Calculated properties

DFT (r2SCAN) predicts that TiNi6Si (Fm-3m) has a unit-cell volume of 347.8 Å³ and a number of formula units Z of 4.

DFT (PBEsol) gives rhombohedral HgSbAs (R3m, no. 160) a cell volume (hexagonal axes, 9 atoms) of 234.8 Å³.

r²SCAN+D3(BJ) gives monoclinic NbSnS4 (P2/m, no. 10) a cell volume of 130.9 Å³, a number of atoms in the cell of 6 and a volume per atom of 21.81 Å³.

DFT (r2SCAN) gives tetragonal CaLaAlO4 (I4mm, no. 107) a unit cell volume (Z = 2) of 169.1 Å³.

DFT (PBE) gives CsCl-type IrZr a unit cell volume of 36.05 Å³ and a number of atoms in the cell of 2.

DFT (PBEsol) gives cubic NiP2 (Pa-3) a volume of the unit cell (12 atoms) of 157.3 Å³.

DFT (r2SCAN) predicts that rhombohedral SrAc2O4 (R3m, no. 160) has a volume of the conventional unit cell (hexagonal axes) of 389.3 Å³ and a number of atoms in the cell of 21.

r²SCAN+rVV10 predicts that rhombohedral Ru2SeS3 (R-3, no. 148) has a unit cell volume (hexagonal axes, 36 atoms) of 558.4 Å³.